InGa8 (I4/mmm, tetragonal) by r²SCAN (remark: elastically unstable) -> elastic constant C11 70.2 GPa, elastic constant C12 41.6 GPa, elastic constant C13 56.1 GPa, elastic constant C33 45.3 GPa, elastic constant C44 -5.0 GPa, elastic constant C66 13.5 GPa
La3MgNi8 (R3m) by r²SCAN -> dimensionless electron–phonon coupling (EPC) strength λ 0.25, proportion of the total e-ph coupling strength λ carried by the three lowest-lying branches 21 %, SC transition temperature (Tc) 0.00 K, anisotropic superconducting transition temperature 0.00 K, phonon-enhanced Sommerfeld coefficient 18 mJ/(K² mol of formula units), density of states at the Fermi level for both spins 0.51 per eV per atom
CdGeN2 (I-42d), O on N's site, in equilibrium with the phases into which the crystal would decompose by r2SCAN with HSE06 band edges -> E_form at the VBM (q = +1) -1.63 eV, E_form at the VBM (q = 0) 0.38 eV
DyHCl2 (P63/mmc, hexagonal) by r2SCAN+rVV10 (remark: 4f levels left out) -> formation energy relative to the convex hull 0.0 meV/atom, D_calc 5.04 g/cm3
cubic SrTiO3(100) grown on monoclinic Li3TaO4(001) by r2SCAN+rVV10 with HSE06 band edges -> valence band offset (film relative to the substrate) 0.904 eV, conduction band offset (film relative to the substrate) -1.92 eV
calcium fluoride phosphate (Ca5(PO4)3F) (P63/m, hexagonal) by r²SCAN -> dω_max/dP 4.5 cm-1/GPa, Grüneisen parameter of the highest-frequency mode 0.37, minimum mode Grüneisen parameter γ_min (ω ≥ 50 cm-1) -3.1, bulk modulus B 94 GPa [measured: bulk modulus = 94 GPa (apatite, powder, natural mineral, isotropic compact, extrapolated from high pressure to full density, ultrasonic wave propagation)]
Fr2KSb (Pmn21, orthorhombic) by r2SCAN+rVV10 -> ΔH_f -0.50 eV atom⁻¹
ScPtAu2 (I4/mmm) by r²SCAN -> scandium 3d density of states at the Fermi energy per eV per scandium atom 0.42, platinum 5d density of states at the Fermi energy per eV per platinum atom 0.15, gold 5d density of states at the Fermi energy per eV per gold atom 0.13